Simulation summary

Q: What does r²SCAN give for the (101) surface of Ti4IrRh (space group P4/mmm) (11.6 Å film)?
A: The average nearest-neighbor distance is 2.598 Å, the z_max − z_min of the slab's atomic positions is 10.61 Å and the shortest nearest-neighbor distance is 2.482 Å.